Simulation summary

| Crystal | Symmetry | Case | Functional | Result |
|---|---|---|---|---|
| NaCl-type potassium hydride | - | - | the Bethe-Salpeter equation (on r²SCAN's bands) | Eb^BSE (lowest singlet exciton) 1.063 eV; energy of the first bright exciton relative to the lowest singlet exciton 0.000 meV; total oscillator strength per unit volume of the lowest-energy bright exciton 12.11 per nm³; first bright exciton's oscillator strength in its most strongly absorbed polarisation 12.1 per nm³; exciton singlet–triplet splitting 439.2 meV |
| (NH₄)₃Si₄H₈Cl₃ | P2 | - | the Bethe-Salpeter equation (on r²SCAN's bands) | Eb^BSE (lowest singlet exciton) 0.905 eV; energy of the first bright exciton relative to the lowest singlet exciton 30 meV; E(first non-dark singlet) − E(S1) 30 meV; total oscillator strength per unit volume of the lowest-energy bright exciton 4.70 per nm³; first bright exciton's oscillator strength in its most strongly absorbed polarisation 14.1 per nm³ |
| wolframite-type magnesium molybdate | - | - | the Bethe-Salpeter equation (on r²SCAN's bands) | Eb^BSE (lowest singlet exciton) 0.872 eV; energy of the first bright exciton relative to the lowest singlet exciton 30 meV; total oscillator strength per unit volume of the lowest-energy bright exciton 1.24 per nm³; first bright exciton's oscillator strength in its most strongly absorbed polarisation 3.7 per nm³; exciton singlet–triplet splitting 279.7 meV |
| Si(PO4)(OH) | C2/c | gap: G0W0 | the Bethe-Salpeter equation (on r²SCAN's bands) | Eb^BSE (lowest singlet exciton) 0.794 eV; E(first non-dark singlet) − E(S1) 474 meV; exciton singlet–triplet splitting 228.5 meV |
| CsMgHF₂ | P4/mmm | - | the Bethe-Salpeter equation (on r²SCAN's bands) | Eb^BSE (lowest singlet exciton) 1.313 eV; energy of the first bright exciton relative to the lowest singlet exciton 0.000 meV; E(first non-dark singlet) − E(S1) 0.000 meV; total oscillator strength per unit volume of the lowest-energy bright exciton 3.77 per nm³; first bright exciton's oscillator strength in its most strongly absorbed polarisation 11.3 per nm³; exciton singlet–triplet splitting 1117.0 meV |
| Ca₂NBr (calcium nitride bromide) | R3̄m | - | the Bethe-Salpeter equation (on r²SCAN's bands) | Eb^BSE (lowest singlet exciton) 0.603 eV; energy of the first bright exciton relative to the lowest singlet exciton 64 meV; total oscillator strength per unit volume of the lowest-energy bright exciton 1.01 per nm³; first bright exciton's oscillator strength in its most strongly absorbed polarisation 1.5 per nm³; exciton singlet–triplet splitting 36.8 meV |
| Cs₂AlBrF₄ | P4/mmm | - | the Bethe-Salpeter equation (on r²SCAN's bands) | Eb^BSE (lowest singlet exciton) 0.902 eV; energy of the first bright exciton relative to the lowest singlet exciton 0.000 meV; total oscillator strength per unit volume of the lowest-energy bright exciton 0.65 per nm³; exciton singlet–triplet splitting 59.6 meV |
| SbOCl (antimony(III) oxychloride) | Pnma | - | the Bethe-Salpeter equation (on r²SCAN's bands) | Eb^BSE (lowest singlet exciton) 0.467 eV; energy of the first bright exciton relative to the lowest singlet exciton 8 meV; E(first non-dark singlet) − E(S1) 0.000 meV; total oscillator strength per unit volume of the lowest-energy bright exciton 2.70 per nm³; first bright exciton's oscillator strength in its most strongly absorbed polarisation 8.1 per nm³; exciton singlet–triplet splitting 315.4 meV |
| Ca₄N₂S | Fd3̄m | gap: G0W0 | the Bethe-Salpeter equation (on r²SCAN's bands) | Eb^BSE (lowest singlet exciton) 0.429 eV; E(first non-dark singlet) − E(S1) 0.000 meV; exciton singlet–triplet splitting 74.1 meV |
| Pd(NH₂)₂ | Immm | - | the Bethe-Salpeter equation (on r²SCAN's bands) | Eb^BSE (lowest singlet exciton) 1.742 eV; energy of the first bright exciton relative to the lowest singlet exciton 1066 meV; E(first non-dark singlet) − E(S1) 1066 meV; total oscillator strength per unit volume of the lowest-energy bright exciton 1.47 per nm³; first bright exciton's oscillator strength in its most strongly absorbed polarisation 4.4 per nm³; exciton singlet–triplet splitting 395.1 meV |
| Na₂LiBe₂F₇ | P4̄2₁m | gap: G0W0 | the Bethe-Salpeter equation (on r²SCAN's bands) | Eb^BSE (lowest singlet exciton) 2.295 eV; energy of the first bright exciton relative to the lowest singlet exciton 65 meV; E(first non-dark singlet) − E(S1) 65 meV; total oscillator strength per unit volume of the lowest-energy bright exciton 0.30 per nm³; first bright exciton's oscillator strength in its most strongly absorbed polarisation 0.4 per nm³; exciton singlet–triplet splitting 234.8 meV |
| Sc₂(CN₂)₃ (scandium carbodiimide) | C2/m | gap: HSE06 | the Bethe-Salpeter equation (on r²SCAN's bands) | Eb^BSE (lowest singlet exciton) 0.858 eV; energy of the first bright exciton relative to the lowest singlet exciton 0.000 meV; total oscillator strength per unit volume of the lowest-energy bright exciton 1.58 per nm³; first bright exciton's oscillator strength in its most strongly absorbed polarisation 4.7 per nm³; exciton singlet–triplet splitting 213.2 meV |
| Cs₃MgH₅ | I4/mcm | - | the Bethe-Salpeter equation (on r²SCAN's bands) | Eb^BSE (lowest singlet exciton) 0.534 eV |
| RbScH₄ | P4/mmm | - | the Bethe-Salpeter equation (on r²SCAN's bands) | Eb^BSE (lowest singlet exciton) 0.678 eV; energy of the first bright exciton relative to the lowest singlet exciton 302 meV; total oscillator strength per unit volume of the lowest-energy bright exciton 1.17 per nm³; first bright exciton's oscillator strength in its most strongly absorbed polarisation 1.8 per nm³; exciton singlet–triplet splitting 16.2 meV |
| K₂TiOS₂ | C2/c | - | the Bethe-Salpeter equation (on r²SCAN's bands) | Eb^BSE (lowest singlet exciton) 0.830 eV; energy of the first bright exciton relative to the lowest singlet exciton 0.000 meV; E(first non-dark singlet) − E(S1) 0.000 meV; total oscillator strength per unit volume of the lowest-energy bright exciton 1.14 per nm³; first bright exciton's oscillator strength in its most strongly absorbed polarisation 3.4 per nm³; exciton singlet–triplet splitting 107.3 meV |
| MoPoO₄(SO₄) | P3m1 | - | the Bethe-Salpeter equation (on r²SCAN's bands) | Eb^BSE (lowest singlet exciton) 0.466 eV; energy of the first bright exciton relative to the lowest singlet exciton 0.000 meV; total oscillator strength per unit volume of the lowest-energy bright exciton 1.14 per nm³; first bright exciton's oscillator strength in its most strongly absorbed polarisation 1.7 per nm³ |
| NaCl-type strontium monoxide | - | - | the Bethe-Salpeter equation (on r²SCAN's bands) | Eb^BSE (lowest singlet exciton) 0.519 eV; energy of the first bright exciton relative to the lowest singlet exciton 7 meV; total oscillator strength per unit volume of the lowest-energy bright exciton 4.54 per nm³; first bright exciton's oscillator strength in its most strongly absorbed polarisation 4.5 per nm³; exciton singlet–triplet splitting 45.6 meV |
| Cs₂TlBiF₆ | R3̄ | - | the Bethe-Salpeter equation (on r²SCAN's bands) | Eb^BSE (lowest singlet exciton) 0.576 eV; energy of the first bright exciton relative to the lowest singlet exciton 0.000 meV; total oscillator strength per unit volume of the lowest-energy bright exciton 0.96 per nm³; first bright exciton's oscillator strength in its most strongly absorbed polarisation 2.9 per nm³ |
| Ba2(SeO3)(SeO4) | P21/c | - | the Bethe-Salpeter equation (on r²SCAN's bands) | Eb^BSE (lowest singlet exciton) 1.065 eV; energy of the first bright exciton relative to the lowest singlet exciton 0.000 meV; E(first non-dark singlet) − E(S1) 0.000 meV; total oscillator strength per unit volume of the lowest-energy bright exciton 0.14 per nm³; first bright exciton's oscillator strength in its most strongly absorbed polarisation 0.4 per nm³; exciton singlet–triplet splitting 816.3 meV |
| FrHBr₂ | C2/m | gap: HSE06 | the Bethe-Salpeter equation (on r²SCAN's bands) | Eb^BSE (lowest singlet exciton) 0.724 eV; exciton singlet–triplet splitting 1036.6 meV |
| NaSbO₂ (sodium metaantimonite) | P2₁/m | - | the Bethe-Salpeter equation (on r²SCAN's bands) | Eb^BSE (lowest singlet exciton) 0.241 eV; energy of the first bright exciton relative to the lowest singlet exciton 0.000 meV |
| Sb₂O₂(SO₄) | C2/c | - | the Bethe-Salpeter equation (on r²SCAN's bands) | Eb^BSE (lowest singlet exciton) 0.903 eV; energy of the first bright exciton relative to the lowest singlet exciton 184 meV; E(first non-dark singlet) − E(S1) 184 meV; total oscillator strength per unit volume of the lowest-energy bright exciton 3.76 per nm³; first bright exciton's oscillator strength in its most strongly absorbed polarisation 11.3 per nm³; exciton singlet–triplet splitting 612.0 meV |
| CaHgO₂ | R3̄m | - | the Bethe-Salpeter equation (on r²SCAN's bands) | Eb^BSE (lowest singlet exciton) 0.974 eV; energy of the first bright exciton relative to the lowest singlet exciton 573 meV; total oscillator strength per unit volume of the lowest-energy bright exciton 3.09 per nm³; exciton singlet–triplet splitting 426.8 meV |
| Sr₁₄Sn₃As₁₂ | R3 | gap: HSE06 | the Bethe-Salpeter equation (on r²SCAN's bands) | Eb^BSE (lowest singlet exciton) 0.146 eV; E(first non-dark singlet) − E(S1) 9 meV; exciton singlet–triplet splitting 30.3 meV |
| ZrNBr (zirconium nitride bromide) | Pmmn | - | the Bethe-Salpeter equation (on r²SCAN's bands) | Eb^BSE (lowest singlet exciton) 0.298 eV; energy of the first bright exciton relative to the lowest singlet exciton 0.000 meV; total oscillator strength per unit volume of the lowest-energy bright exciton 0.53 per nm³; first bright exciton's oscillator strength in its most strongly absorbed polarisation 1.6 per nm³ |
| MgB₂O₄ (magnesium metaborate) | I4̄ | - | the Bethe-Salpeter equation (on r²SCAN's bands) | Eb^BSE (lowest singlet exciton) 0.719 eV; energy of the first bright exciton relative to the lowest singlet exciton 0.000 meV; total oscillator strength per unit volume of the lowest-energy bright exciton 3.03 per nm³; first bright exciton's oscillator strength in its most strongly absorbed polarisation 9.1 per nm³; exciton singlet–triplet splitting 115.4 meV |